First-principles data

At the r²SCAN+U level, orthorhombic Ba4NiSbO8 in Cmmm (remark: without LO-TO splitting) shows an ω_max(Γ) of 667 cm-1.